DFT results

ruthenium telluride (Ru3Te4) (R-3m); r2SCAN+rVV10; volume of the conventional unit cell (hexagonal axes): 486.7 Å³; number of formula units Z: 3